- Al2Si2O7 [C2/m], titanium on the aluminum site (Ti_Al), under the most favorable growth conditions for the defect: r2SCAN with HSE06 band edges (remark: The perfect crystal gains by a distortion that a defect or a carrier set off in another calculation, so it is probably unstable at 0 K, and these numbers are for the undistorted form; Its formation energy is below zero at every Fermi level, so either the crystal takes up this defect in bulk, or a competing phase that would limit it isn't listed) defect formation energy at the valence band maximum (q = +1) -3.84 eV, defect formation energy at the valence band maximum (q = 0) -0.66 eV, defect formation energy at the valence band maximum (q = -1) 5.08 eV, defect formation energy at the valence band maximum (q = -2) 12.39 eV, defect formation energy at the valence band maximum (q = -3) 18.67 eV
- columbite-type MgV2O6 [Pbcn], Li on Mg's site, in the growth that favours it most: r2SCAN with HSE06 band edges defect formation energy at the valence band maximum (q = -1) 2.54 eV
- rock-salt LaP [Fm-3m], interstitial La, in the growth that favours it most: r2SCAN+rVV10 with HSE06 band edges (remark: further charges may be stable) defect formation energy at the valence band maximum (q = +3) 1.14 eV, defect formation energy at the valence band maximum (q = +2) 1.25 eV, defect formation energy at the valence band maximum (q = +1) 1.38 eV, defect formation energy at the valence band maximum (q = 0) 1.50 eV
- Bi2WO4(TeO3)2 [C2/c], Co on Te's site, in the growth that favours it most: r2SCAN+rVV10 with HSE06 band edges (remark: further charges may be stable) defect formation energy at the valence band maximum (q = +1) 2.38 eV, defect formation energy at the valence band maximum (q = 0) 2.91 eV, defect formation energy at the valence band maximum (q = -1) 3.96 eV, defect formation energy at the valence band maximum (q = -2) 6.08 eV, defect formation energy at the valence band maximum (q = -3) 10.17 eV
- MgCd7Te8 [F-43m], Cd vacancy, site 4b at 0.5 0.5 0.5, in the growth that favours it most: r2SCAN+rVV10 with HSE06 band edges (remark: further charges may be stable) defect formation energy at the valence band maximum (q = +4) 2.32 eV, defect formation energy at the valence band maximum (q = +3) 1.76 eV, defect formation energy at the valence band maximum (q = +2) 1.57 eV, defect formation energy at the valence band maximum (q = +1) 2.63 eV, defect formation energy at the valence band maximum (q = 0) 2.04 eV, defect formation energy at the valence band maximum (q = -1) 2.24 eV
- AgCuCdSiS4 [I-4], Mg on Cu's site, in the growth that favours it most: r2SCAN with HSE06 band edges defect formation energy at the valence band maximum (q = +1) -0.38 eV, defect formation energy at the valence band maximum (q = 0) 1.70 eV
- InSiO3 [P-31m], oxygen vacancy (V_O), under the most favorable growth conditions for the defect: r2SCAN with HSE06 band edges defect formation energy at the valence band maximum (q = +2) -2.69 eV, defect formation energy at the valence band maximum (q = +1) -0.36 eV, defect formation energy at the valence band maximum (q = 0) 2.03 eV, defect formation energy at the valence band maximum (q = -2) 11.16 eV
- alpha-anhydrous zinc sulfate, zinc self-interstitial (Zn_i), under the most favorable growth conditions for the defect: r2SCAN with HSE06 band edges (remark: further charges may be stable; By its imaginary polar vibration the perfect crystal would distort at 0 K, and these numbers are for the undistorted form) defect formation energy at the valence band maximum (q = +2) -4.86 eV, defect formation energy at the valence band maximum (q = +1) 0.48 eV, defect formation energy at the valence band maximum (q = 0) 5.12 eV
- Zn3Te2Se [Cc], tellurium antisite on the selenium site (Te_Se), under the most favorable growth conditions for the defect: r2SCAN+rVV10 with HSE06 band edges defect formation energy at the valence band maximum (q = 0) 0.03 eV
- Ga4SnSb2Se [I-42m], nitrogen on the selenium site (N_Se), under the most favorable growth conditions for the defect: r2SCAN+rVV10 with HSE06 band edges defect formation energy at the valence band maximum (q = 0) 2.04 eV, defect formation energy at the valence band maximum (q = -1) 2.06 eV
- Li5TaO5 [C2/m], C on O's site, site 2d at 0 0.5 0.5, in the growth that favours it most: r2SCAN with HSE06 band edges (remark: further charges may be stable) defect formation energy at the valence band maximum (q = +4) -5.87 eV, defect formation energy at the valence band maximum (q = +3) -3.44 eV, defect formation energy at the valence band maximum (q = +1) 1.03 eV, defect formation energy at the valence band maximum (q = 0) 4.13 eV, defect formation energy at the valence band maximum (q = -1) 6.95 eV
- K2Ca6Si4O15 [P2/c], interstitial Si, in the growth that favours it most: r2SCAN with HSE06 band edges defect formation energy at the valence band maximum (q = -2) 14.80 eV, defect formation energy at the valence band maximum (q = -3) 21.78 eV, defect formation energy at the valence band maximum (q = -4) 27.68 eV
- CaAgBi [P63mc], Ca on Ag's site, in the growth that favours it most: r2SCAN+rVV10 with HSE06 band edges defect formation energy at the valence band maximum (q = +1) 1.43 eV, defect formation energy at the valence band maximum (q = 0) 1.55 eV, defect formation energy at the valence band maximum (q = -1) 2.46 eV
- RbBS3 [P2_1/c], nitrogen on the sulfur site (N_S), site 4e, (x, y, z) = (0.06, 0.7, 0.87), μ limit with the lowest defect E_form: r2SCAN with HSE06 band edges defect formation energy at the valence band maximum (q = +1) 2.19 eV, defect formation energy at the valence band maximum (q = 0) 2.66 eV, defect formation energy at the valence band maximum (q = -1) 4.01 eV
- BaTi4O9 (barium tetratitanate) [Pmmn], nitrogen on the oxygen site (N_O), site 4e, (x, y, z) = (0.25, 0.6, 0.94), μ limit with the lowest defect E_form: r2SCAN with HSE06 band edges defect formation energy at the valence band maximum (q = +3) -3.34 eV, defect formation energy at the valence band maximum (q = +2) -1.93 eV, defect formation energy at the valence band maximum (q = 0) 2.72 eV, defect formation energy at the valence band maximum (q = -1) 4.64 eV
- C2H9BKN [P2_1/c], oxygen on the nitrogen site (O_N), μ_i fixed by the host's decomposition phases: r2SCAN+rVV10 with HSE06 band edges defect formation energy at the valence band maximum (q = +1) 0.00 eV, defect formation energy at the valence band maximum (q = 0) 1.89 eV, defect formation energy at the valence band maximum (q = -1) 5.78 eV